First-principles data

## monoclinic PaCl₅ (C2/c, #15)
r2SCAN+rVV10 results
electron density-of-states effective mass: 20 m_0
conduction band effective density of states N_c at room temperature: 2.3e+21 per cm³
energy separation between the two lowest conduction bands: 0.00 eV
effective hole mass: 4.6 m_0
m_h* (DOS): 9.5 m_0
effective valence band density of states (300 K): 7.4e+20 per cm³

## orthorhombic C₇H₆BNO₂ (Fdd2, #43)
r2SCAN+rVV10 results
electron density-of-states effective mass: 10 m_0
conduction band effective density of states N_c at room temperature: 8.5e+20 per cm³
energy separation between the two lowest conduction bands: 0.00 eV
effective hole mass: 41 m_0
m_h* (DOS): 23 m_0
effective valence band density of states (300 K): 2.7e+21 per cm³

## rhombohedral FeBr₃ (R3̄, #148)
r2SCAN+U+rVV10 results
electron density-of-states effective mass: 8.9 m_0
conduction band effective density of states N_c at room temperature: 6.7e+20 per cm³
spacing of the two lowest conduction bands in the spin channel of the CBM: 0.00 eV
effective hole mass: 3.6 m_0
m_h* (DOS): 7.7 m_0
effective valence band density of states (300 K): 5.4e+20 per cm³

## rhombohedral CsGd(SO₄)₂ (R32, #155)
DFT-r2SCAN results
electron density-of-states effective mass: 28 m_0
conduction band effective density of states N_c at room temperature: 3.8e+21 per cm³
spacing of the two lowest conduction bands in the spin channel of the CBM: 0.00 eV
absolute energy difference between the majority- and minority-spin conduction band edges: 1.65 eV
effective hole mass: 15 m_0
m_h* (DOS): 17 m_0

## trigonal Fr₂Pb₂Ge₂O₇ (P3̄m1, #164)
DFT-r2SCAN results
electron density-of-states effective mass: 1.2 m_0
conduction band effective density of states N_c at room temperature: 3.5e+19 per cm³
energy separation between the two lowest conduction bands: 1.34 eV
effective hole mass: 5.3 m_0
m_h* (DOS): 16 m_0
effective valence band density of states (300 K): 1.7e+21 per cm³

## monoclinic In₂NpCl₄F₂ (C2/m, #12)
r2SCAN+rVV10 results
electron density-of-states effective mass: 14 m_0
conduction band effective density of states N_c at room temperature: 1.3e+21 per cm³
spacing of the two lowest conduction bands in the spin channel of the CBM: 0.00 eV
absolute energy difference between the majority- and minority-spin conduction band edges: 0.39 eV
effective hole mass: 1.9 m_0
m_h* (DOS): 2.2 m_0

## monoclinic SnSb₃As (Cc, #9)
r2SCAN+rVV10 results
electron density-of-states effective mass: 0.31 m_0
conduction band effective density of states N_c at room temperature: 4.4e+18 per cm³
energy separation between the two lowest conduction bands: 0.73 eV
effective hole mass: 0.54 m_0
m_h* (DOS): 0.80 m_0
effective valence band density of states (300 K): 1.8e+19 per cm³

## monoclinic CsCaCuH₄ (P2₁/m, #11)
DFT-r2SCAN results
electron density-of-states effective mass: 0.97 m_0
conduction band effective density of states N_c at room temperature: 2.4e+19 per cm³
energy separation between the two lowest conduction bands: 0.65 eV
effective hole mass: 2.1 m_0
m_h* (DOS): 3.8 m_0
effective valence band density of states (300 K): 1.9e+20 per cm³

## monoclinic Na₂TbScSe₄ (P2/m, #10)
DFT-r2SCAN results
electron density-of-states effective mass: 1.3 m_0
conduction band effective density of states N_c at room temperature: 3.5e+19 per cm³
energy separation between the two lowest conduction bands: 0.05 eV
effective hole mass: 0.68 m_0
m_h* (DOS): 1.2 m_0
effective valence band density of states (300 K): 3.5e+19 per cm³

## orthorhombic Cs₄AuI₃ (Cmmm, #65)
r2SCAN+rVV10 results
electron density-of-states effective mass: 2.8 m_0
conduction band effective density of states N_c at room temperature: 1.2e+20 per cm³
energy separation between the two lowest conduction bands: 0.29 eV
effective hole mass: 5.6 m_0
m_h* (DOS): 6.9 m_0
effective valence band density of states (300 K): 4.5e+20 per cm³

## orthorhombic NaMg₂IO₆ (Pnnm, #58)
DFT-r2SCAN results
electron density-of-states effective mass: 0.54 m_0
conduction band effective density of states N_c at room temperature: 1e+19 per cm³
energy separation between the two lowest conduction bands: 0.78 eV
effective hole mass: 2.8 m_0
m_h* (DOS): 3.1 m_0
effective valence band density of states (300 K): 1.3e+20 per cm³

## tetragonal SrLaAlO₄ (I4mm, #107)
DFT-r2SCAN results
electron density-of-states effective mass: 0.70 m_0
conduction band effective density of states N_c at room temperature: 1.5e+19 per cm³
energy separation between the two lowest conduction bands: 1.64 eV
effective hole mass: 1.9 m_0
m_h* (DOS): 6.2 m_0
effective valence band density of states (300 K): 3.9e+20 per cm³